DFT-r2SCAN run on VCr2PtN in P4/mmm finished: average QTAIM atomic volume of V = 9.2 Å3, average QTAIM atomic volume of Cr = 9.7 Å3, average QTAIM atomic volume of Pt = 22.7 Å3, average QTAIM atomic volume of N = 9.1 Å3
r2SCAN+rVV10 run on RbSrCdCl5 in C2/c finished: average QTAIM atomic volume of Rb = 29.5 Å3, average QTAIM atomic volume of Sr = 18.8 Å3, average QTAIM atomic volume of Cd = 20.3 Å3, average QTAIM atomic volume of Cl = 37.4 Å3
r2SCAN+rVV10 run on hexagonal La3MnAlSe7 in P6_3 finished: average QTAIM atomic volume of La = 21.7 Å3, average QTAIM atomic volume of Mn = 12.0 Å3, average QTAIM atomic volume of Al = 5.8 Å3, average QTAIM atomic volume of Se = 32.1 Å3
r2SCAN+rVV10 run on triclinic C16H15N3O4 in P-1 finished: average QTAIM atomic volume of C = 9.5 Å3, average QTAIM atomic volume of H = 5.5 Å3, average QTAIM atomic volume of O = 17.1 Å3, average QTAIM atomic volume of N = 11.1 Å3
DFT-r2SCAN run on K2PtS2 in Immm finished: average QTAIM atomic volume of K = 20.5 Å3, average QTAIM atomic volume of Pt = 24.1 Å3, average QTAIM atomic volume of S = 27.8 Å3
DFT-r2SCAN run on orthorhombic ScZrZn6 in Amm2 finished: average QTAIM atomic volume of Sc = 11.4 Å3, average QTAIM atomic volume of Zr = 15.2 Å3, average QTAIM atomic volume of Zn = 16.9 Å3
DFT-r2SCAN run on monoclinic Ti2Cr4Al3C3 in C2/c finished: average QTAIM atomic volume of Ti = 9.7 Å3, average QTAIM atomic volume of Cr = 11.2 Å3, average QTAIM atomic volume of Al = 16.2 Å3, average QTAIM atomic volume of C = 10.4 Å3
r2SCAN+U run on V2P3O10 in P21/m finished: average QTAIM atomic volume of V = 8.9 Å3, average QTAIM atomic volume of P = 2.8 Å3, average QTAIM atomic volume of O = 14.5 Å3
DFT-r2SCAN run on trigonal TlGeSbO6 in P-31c finished: average QTAIM atomic volume of Tl = 15.6 Å3, average QTAIM atomic volume of Ge = 6.1 Å3, average QTAIM atomic volume of Sb = 8.9 Å3, average QTAIM atomic volume of O = 12.8 Å3
DFT-r2SCAN run on tetragonal BaY2PdO5 in P4/mbm finished: average QTAIM atomic volume of Ba = 22.1 Å3, average QTAIM atomic volume of Y = 12.0 Å3, average QTAIM atomic volume of Pd = 15.9 Å3, average QTAIM atomic volume of O = 12.6 Å3
r2SCAN+rVV10 run on monoclinic Rb2BaO2 in P2_1/c finished: average QTAIM atomic volume of Rb = 27.6 Å3, average QTAIM atomic volume of Ba = 27.6 Å3, average QTAIM atomic volume of O = 20.8 Å3
DFT-r2SCAN run on tetragonal NbPt9Cu2 in P4/mmm finished: average QTAIM atomic volume of Nb = 11.2 Å3, average QTAIM atomic volume of Pt = 16.3 Å3, average QTAIM atomic volume of Cu = 10.1 Å3